At the DFT-LDA level, Cr2MoVN4 in P3m1 (+1.6% biaxial strain in the (0001) plane) shows a density of electronic states g(E) within roughly 0.2 eV on either side of the Fermi level of 0.576 states/eV per atom. At the HISS level, AuSn in #11 shows a density of electronic states g(E) within roughly 0.2 eV on either side of the Fermi level of 0.328 states/eV per atom and an average v_F of 11.96 10⁵ m/s. According to optB88-vdW, Ti2HfMoC4 in #12 has a density of electronic states g(E) within roughly 0.2 eV on either side of the Fermi level of 0.343 states/eV per atom. According to HSE12s, Mg5RhZn in P4/mmm has a density of electronic states g(E) within roughly 0.2 eV on either side of the Fermi level of 0.378 states/eV per atom. According to MS0, Ca2Au3Ga in Pmm2 (remark: doubtful: it relaxed to a cell whose proportions differ from the given one's by over 8%) has a density of electronic states g(E) within roughly 0.2 eV on either side of the Fermi level of 0.531 states/eV per atom. According to DFT (PBEsol), PtSiP2 in #115 has a density of electronic states g(E) within roughly 0.2 eV on either side of the Fermi level of 0.272 states/eV per atom, an average v_F of 6.146 10⁵ m/s, a Hill shear modulus of 39.62 GPa, a Young's modulus (Voigt–Reuss–Hill average) of 107.5 GPa, a single-crystal elastic constant C11 of 161.2 GPa and a single-crystal elastic constant C12 of 80.31 GPa. At the DFT (PBEsol) level, Zr3Ti3Ge2Sb in P-62m shows a density of electronic states g(E) within roughly 0.2 eV on either side of the Fermi level of 0.443 states/eV per atom, a Hill shear modulus of 72.49 GPa, a Young's modulus (Voigt–Reuss–Hill average) of 184.8 GPa, a single-crystal elastic constant C11 of 235.2 GPa, a single-crystal elastic constant C12 of 82.54 GPa and a single-crystal elastic constant C13 of 103.7 GPa.